Calculated properties

When YAgO (Cmce) is calculated with r²SCAN, the modulus of rigidity (G) is 27.8 GPa, the Young's modulus of elasticity is 74.7 GPa, the Poisson's ratio ν is 0.34, the density ρ is 6.41 g/cm³, the bulk modulus −V(∂P/∂V) is 71.2 GPa and the universal anisotropy index (5G_V/GR + KV/KR − 6) is 2.2.
We ran PBEsol on BaAl₄Se₇ (Pc) and found that its modulus of rigidity (G) is 15 GPa and its Young's modulus of elasticity is 38 GPa.
When Ag₂ZrIn (Fm-3m) is calculated with r²SCAN, the modulus of rigidity (G) is 28.7 GPa, the Young's modulus of elasticity is 79.4 GPa, the Poisson's ratio ν is 0.38, the density ρ is 9.08 g/cm³, the bulk modulus −V(∂P/∂V) is 115 GPa and the universal anisotropy index (5G_V/GR + KV/KR − 6) is 9.7.
We ran r²SCAN on NaSm₃Ti₂Sb₂O₁₄ (P2/c) and found that its modulus of rigidity (G) is 101 GPa and its Young's modulus of elasticity is 254 GPa.
We ran r²SCAN on Cs₂SnGe₃O₉ (P6₃/m) and found that its modulus of rigidity (G) is 40.5 GPa, its Young's modulus of elasticity is 103 GPa, its Poisson's ratio ν is 0.27, its density ρ is 5.09 g/cm³, its bulk modulus −V(∂P/∂V) is 72.1 GPa and its universal anisotropy index (5G_V/GR + KV/KR − 6) is 0.09.
We ran r²SCAN on TiMnFe (Imma) and found that its modulus of rigidity (G) is 85.1 GPa, its Young's modulus of elasticity is 208 GPa, its Poisson's ratio ν is 0.22, its density ρ is 6.53 g/cm³, its bulk modulus −V(∂P/∂V) is 123 GPa and its universal anisotropy index (5G_V/GR + KV/KR − 6) is 0.18.
We ran r²SCAN+rVV10 on C8H4CuN2O4 (Pnma) and found that its modulus of rigidity (G) is 10.1 GPa, its Young's modulus of elasticity is 27.7 GPa, its Poisson's ratio ν is 0.36, its density ρ is 2.28 g/cm³, its bulk modulus −V(∂P/∂V) is 30.8 GPa and its universal anisotropy index (5G_V/GR + KV/KR − 6) is 27.
We ran r²SCAN on La₆RuIrPt₂ (R3) and found that its modulus of rigidity (G) is 17.2 GPa, its Young's modulus of elasticity is 46.1 GPa, its Poisson's ratio ν is 0.34, its density ρ is 8.20 g/cm³, its bulk modulus −V(∂P/∂V) is 47.0 GPa and its universal anisotropy index (5G_V/GR + KV/KR − 6) is 0.18.